Computed values

At the r²SCAN level, Pd8Bi4S [Pmm2] shows a real part of the dielectric function at 633 nm of -6.2 and an optical dielectric constant (imaginary part, 633 nm) of 21.

According to r²SCAN+rVV10, RhICl2 [C2/m] has a mean Bader atomic volume of rhodium of 14.2 Å³, a mean Bader atomic volume of iodine of 36.1 Å³ and a mean Bader atomic volume of chlorine of 25.5 Å³.

At the r²SCAN level, Ta7W [P-4m2] shows an E_f of 0.04 eV per atom.

According to r²SCAN, TiPd2Au [Pmmn] has an interband contribution to ε_2 at 3 eV of 31 and an interband contribution to ε_2 at 5 eV of 6.4.

According to r²SCAN, K2LaPrO4 [P2/m] has an E_f of -2.83 eV per atom.

According to r²SCAN, CoNiCuAl [F-43m] has a theoretical energy band gap of 0.00 eV.

According to r²SCAN, MgWPd6 [P4/mmm] has a shortest Pd–Pd distance of 2.69 Å, a minimum W–Pd interatomic distance of 2.72 Å and a minimum Mg–Pd interatomic distance of 2.76 Å.

At the r²SCAN+U level, Sr6NiRu2O12 [C2/m] (at 600 K) shows a wavenumber below which vibrational modes carry 50% of the heat current of 56 1/cm and a wavenumber below which vibrational modes carry 90% of the heat current of 310 1/cm.

According to PET-OMat-S (machine-learned potential), Zr2Co3NiSi4 [C222] has an E_f of -0.80 eV per atom.

At the r²SCAN level, Ca2Au12Zn5 [R-3m] shows a 450 nm reflectance of 61 %, a 550 nm reflectance of 77 %, a 633 nm reflectance of 81 % and a 650 nm reflectance of 81 %.

According to r²SCAN, ZrIrGa [P-62m] has a Ga 4p orbital occupancy per atom of 2.3 and a centroid of the occupied Ga 4p PDOS (E_F = 0) of -3.26 eV.

According to PET-MAD-S 1.6 (machine-learned potential), Cd2Mg2ZnSe5 [R3m] has a lowest optical-branch frequency at the BZ center (negative for an imaginary mode) of 28.37 1/cm.

At the PET-OMAD-S (machine-learned potential) level, CaH2 [P42/mnm] shows an E − E(Pnma) of 150.7 meV/atom.

At the r²SCAN+rVV10 with HSE06 band edges level, the LiO(11-20)/SrTiO3(110) heterojunction shows a valence band offset (LiO relative to SrTiO3) of -0.215 eV and a conduction band offset (LiO relative to SrTiO3) of 0.812 eV.

According to WC, ZrRuAuZn [Pmmm] has a near-Fermi-level density of states (DOS, window half-width ≈ 0.2 eV) of 0.548 states/eV per atom and a mean magnitude of the group velocity on the Fermi surface of 4.222 10⁵ m/s.

According to PBEsol, CaZrSeO6 [P312] (+1.6% biaxial strain in the (11-20) plane) has a mean atomic volume of 13.1 A^3/atom.

According to HSE06, CoPd2Zn [P4mm] (-0.75% biaxial strain in the (001) plane) has a magnetic moment of 0.61 μB/atom.

According to r²SCAN, SrLaAg2Ge2 [P-3m1] has a minimum Ag–Ge interatomic distance of 2.60 Å, a minimum La–Ge interatomic distance of 3.27 Å and a minimum Sr–Ag interatomic distance of 3.37 Å.

According to r²SCAN, SrScPO [Pmc2_1] has an α_e of 1.72, a polaron binding energy E_pol (electron) of 80 meV, an e⁻ polaron eff. mass of 1.5 m_0, a hole Fröhlich parameter α_h of 1.28, a polaronic binding energy of a hole of 60 meV and a polaron effective mass m_p* (holes) of 0.80 m_0.

According to mBEEF, O on the N site (site 1 of 3) in Al5BN3As3 [P3m1] (1 in 12) has a near-Fermi-level density of states (DOS, window half-width ≈ 0.4 eV) of 0.096 states/eV per atom.

According to r²SCAN+rVV10, Mn3Pd2 [C2/m] has a mean atomic volume of 14.5 A^3/atom.

At the r²SCAN level, Pd5Zn [C2/m] shows an unscreened Drude plasma frequency ħω_p of 5.30 eV, a minimum Drude plasma frequency over polarization directions of 4.28 eV, a plasmonic quality factor −ε_1/ε_2 at 633 nm of 0.73, a solar energy absorption of an opaque layer of 29 %, a visible light transmittance of a 10 nm film of 25 % and a width of the hyperbolic frequency range of 0.00 eV.

At the PBEsol level, Cu2Al2Te3S [C2] shows an E_f of -0.40 eV per atom.

According to r²SCAN, Pd7Ag [Fm-3m] (remark: without LO-TO splitting) has a highest phonon wavenumber at q = 0 (without LO–TO splitting) of 224 1/cm.